[TASK] C7H6P2 (#4) (remark: doubtful): electron effective mass = 3.74 m_0
[r2SCAN] Cd2SrCs2O4 (#12): electron effective mass = 0.41 m_0
[PBEsol] Zn2CaAs2 (#164), -1% biaxial strain in the (0001) plane (remark: doubtful): electron effective mass = 0.21 m_0
[r2SCAN+rVV10] NaAg2YBr6 (R3): electron effective mass = 0.37 m_0
[r2SCAN] RhRbTeO6 (#149): electron effective mass = 21.00 m_0
[r2SCAN] Ir2VYSb2 (#31): electron effective mass = 1.40 m_0
[r2SCAN+rVV10] TiScNO2 (#24): electron effective mass = 0.72 m_0
[r2SCAN+rVV10] VSbF10 (#2): electron effective mass = 19.00 m_0